With r2SCAN+SOC, we obtain for Y4C7 (P21/c) (remark: The undoped crystal's own electrons and holes change the coefficient by 10 μV/K or more up to 10¹⁹ per cm³ at 300 K, up to 10²⁰ at 600 K and up to 10²⁰ at 900 K, and the second set's often at heavier doping and lower temperature too. Those values, of which some even have their sign reversed, hang on the gap, and on giving electrons and holes the same relaxation time. r2SCAN usually makes a gap too narrow. HSE06 gives these bands a gap of 0.33 eV) a undoped Seebeck coefficient (third, 300 K) of -11 μV/K, a undoped Seebeck coefficient (third, 600 K) of 17 μV/K and a undoped Seebeck coefficient (third, 900 K) of 56 μV/K. With HSE06+SOC, we obtain for rhombohedral Li4Pt3Si (R32) a undoped Seebeck coefficient (300 K) of 0 μV/K, a undoped Seebeck coefficient (600 K) of 3 μV/K and a undoped Seebeck coefficient (900 K) of 5 μV/K. With r2SCAN+SOC, we obtain for Ba2Bi2O2S3 (C2/m) a undoped Seebeck coefficient (best conducting, 900 K) of -478 μV/K, a undoped Seebeck coefficient (second, 900 K) of 975 μV/K and a undoped Seebeck coefficient (third, 900 K) of 902 μV/K. With r2SCAN+SOC, we obtain for CoIn3 (P42/mnm) (remark: The undoped crystal's own electrons and holes change the coefficient by 10 μV/K or more up to 10²¹ per cm³ at 300 K, up to 10²¹ at 600 K and up to 10²¹ at 900 K, and the second set's often at heavier doping and lower temperature too. Those values, of which some even have their sign reversed, hang on the overlap, and on giving electrons and holes the same relaxation time) a undoped Seebeck coefficient (300 K) of -6 μV/K, a undoped Seebeck coefficient (600 K) of -21 μV/K and a undoped Seebeck coefficient (900 K) of -44 μV/K. Calculations on triclinic Ag9GaS6 (P1) with r2SCAN+SOC (remark: The undoped crystal's own electrons and holes change the coefficient by 10 μV/K or more up to 10¹⁹ per cm³ at 600 K and up to 10²⁰ at 900 K, and the second set's often at heavier doping and lower temperature too. Those values, of which some even have their sign reversed, hang on the gap, and on giving electrons and holes the same relaxation time. r2SCAN usually makes a gap too narrow. HSE06 gives these bands a gap of 0.89 eV) yield a undoped Seebeck coefficient (third, 300 K) of -503 μV/K, a undoped Seebeck coefficient (third, 600 K) of -253 μV/K and a undoped Seebeck coefficient (third, 900 K) of -183 μV/K. With HSE06+SOC, we obtain for orthorhombic Cu2HgSnSe2S2 (Fmm2) a undoped Seebeck coefficient (c, 300 K) of -721 μV/K, a undoped Seebeck coefficient (c, 600 K) of -341 μV/K and a undoped Seebeck coefficient (c, 900 K) of -218 μV/K. With r2SCAN+SOC, we obtain for hexagonal YbMgSn (P-62m) (remark: The undoped crystal's own electrons and holes change the coefficient by 10 μV/K or more up to 10²¹ per cm³ at 300 K, up to 10²¹ at 600 K and up to 10²¹ at 900 K, and the second set's often at heavier doping and lower temperature too. Those values, of which some even have their sign reversed, hang on the overlap, and on giving electrons and holes the same relaxation time. r2SCAN can close a real gap; The holes are so heavy that they may hop rather than move in bands, which the calculation assumes) a undoped Seebeck coefficient (300 K) of -106 μV/K, a undoped Seebeck coefficient (600 K) of -114 μV/K and a undoped Seebeck coefficient (900 K) of -91 μV/K. With r2SCAN+SOC, we obtain for ZrNiGe (Pnma) (remark: The undoped crystal's own electrons and holes change the coefficient by 10 μV/K or more up to 10²¹ per cm³ at 300 K, up to 10²¹ at 600 K and up to 10²¹ at 900 K, and the second set's often at heavier doping and lower temperature too. Those values, of which some even have their sign reversed, hang on the overlap, and on giving electrons and holes the same relaxation time. HSE06 gives these bands no gap) a undoped Seebeck coefficient (c, 300 K) of -86 μV/K, a undoped Seebeck coefficient (c, 600 K) of -116 μV/K and a undoped Seebeck coefficient (c, 900 K) of -112 μV/K.